r2SCAN run on Gd₃Rh₂Cd₃ [P6̄2m] finished: net spin moment = 2.82 Bohr magnetons per atom
r²SCAN+U+rVV10 run on Mn2AuBr8 [C2/m] finished: net spin moment = 0.82 Bohr magnetons per atom
r2SCAN run on SrFeSbO₅ [Pbam] finished: net spin moment = 0.00 Bohr magnetons per atom
r2SCAN run on Sc5Ga2Bi2 [Cmce] finished: net spin moment = 0.10 Bohr magnetons per atom
r2SCAN run on Ag₂Zn₃SiAs₄ [P1̄] finished: net spin moment = 0.00 Bohr magnetons per atom
HSE06 run on Nd₈BiO₄(AsO₄)₇ [P1] (remark: 4f moments left out) finished: net spin moment = 0.00 Bohr magnetons per atom
r²SCAN+rVV10 run on CsNd₁₂Te₁₄ [Pmm2] (remark: 4f moments left out) finished: net spin moment = 0.00 Bohr magnetons per atom
r2SCAN run on NaCa₂PuF₈ [I4/mmm] finished: net spin moment = 0.42 Bohr magnetons per atom